Simulation summary

Q: What does r2SCAN+rVV10 give for a-Al0.73Si0.22Ba0.05Ox (remark: a learned potential made the glass)?
A: The average Born effective charge of Al is 2.72 e, the average Born effective charge of Ba is 2.65 e, the average Born effective charge of O is -1.77 e and the average Born effective charge of Si is 3.12 e.

Task: estimate the r2SCAN+rVV10 result for a-Al0.3Si0.3Y0.26P0.14Ox (remark: a learned potential made the glass).
Answer: average Born effective charge of Al 2.74 e, average Born effective charge of O -1.80 e, average Born effective charge of P 3.52 e, average Born effective charge of Si 3.22 e and average Born effective charge of Y 3.62 e

Q: What does r2SCAN+rVV10 give for amorphous Zn18Ge5Te77 oxide (remark: a learned potential made the glass)?
A: The average Born effective charge of Ge is 3.99 e, the average Born effective charge of O is -2.12 e, the average Born effective charge of Te is 4.20 e and the average Born effective charge of Zn is 2.35 e.

Task: estimate the r2SCAN+rVV10 result for amorphous Si80B20 oxynitride with 30% N (remark: a learned potential made the glass).
Answer: average Born effective charge of B 2.10 e, average Born effective charge of N -2.02 e, average Born effective charge of O -1.72 e and average Born effective charge of Si 3.21 e

Task: estimate the r2SCAN+rVV10 result for a-Zr0.68Al0.32Ox (remark: a learned potential made the glass).
Answer: average Born effective charge of Al 3.02 e, average Born effective charge of O -2.37 e and average Born effective charge of Zr 5.01 e

Task: estimate the r2SCAN+rVV10 result for a-HfTiZrOx (Hf:Ti:Zr = 51:35:14) (remark: a learned potential made the glass).
Answer: average Born effective charge of Hf 5.23 e, average Born effective charge of O -2.55 e, average Born effective charge of Ti 4.79 e and average Born effective charge of Zr 5.35 e

Q: What does r2SCAN+rVV10 give for a-Si0.6B0.21Al0.19Ox (remark: a learned potential made the glass; the cells have voids)?
A: The average Born effective charge of Al is 2.70 e, the average Born effective charge of B is 2.21 e, the average Born effective charge of O is -1.61 e and the average Born effective charge of Si is 3.17 e.